Calculated properties

crystal, symmetry, system, functional, remark, result
Ca2PtSn3, Fmmm, -, r²SCAN, -, energy above the convex hull 111 meV per atom; cohesive energy (E_coh) 3.93 eV per atom; density of states at the Fermi level 0.36 per eV per atom; Sommerfeld constant without mass enhancement 5.10 mJ/(mol K²); volumetric mass density 6.48 g/cc; SOC-corrected formation energy -0.653 eV per atom
In4Ni4Bi3Sb, P-43m, -, PBEsol+DMFT, -, electronic specific-heat coefficient γ 11.02 mJ/(mol K²)
Sc2NbRu5B2, P4/mbm, -, r²SCAN, -, energy above the convex hull 10 meV per atom; cohesive energy (E_coh) 6.44 eV per atom; density of states at the Fermi level 0.61 per eV per atom; Sommerfeld constant without mass enhancement 14.4 mJ/(mol K²); volumetric mass density 8.69 g/cc
La2Co2Ge2N, C2/m, "(010) surface, 3.9 Å film", PBEsol+DMFT, -, electronic specific-heat coefficient γ 16.996 mJ/(mol K²)
HfFe2Al, Immm, -, PBEsol+DMFT, -, electronic specific-heat coefficient γ 25.444 mJ/(mol K²)
Y2Ni4AlSi3, P-4m2, -1.6% biaxial strain in the (001) plane, PBEsol+DMFT, -, electronic specific-heat coefficient γ 15.50 mJ/(mol K²)
"Zr–Nb–Ta metallic glass (50 at.% Zr, 29 at.% Nb and 21 at.% Ta)", -, -, r²SCAN, a learned potential made the glass; some cells are partly ordered, vibrational entropy at 300 K 4.79 k_B per atom; zero point energy EZP 24.1 meV per atom
Y3HfPd12, P4/mmm, -, r²SCAN, -, energy above the convex hull 1 meV per atom; cohesive energy (E_coh) 5.14 eV per atom; density of states at the Fermi level 0.25 per eV per atom; Sommerfeld constant without mass enhancement 9.4 mJ/(mol K²); volumetric mass density 10.64 g/cc; SOC-corrected formation energy -0.886 eV per atom